Simulation summary

## orthorhombic Au2BaMgZn (F222)
DFT (PBEsol) results
volume of the conventional unit cell (20 atoms): 462.1 Å³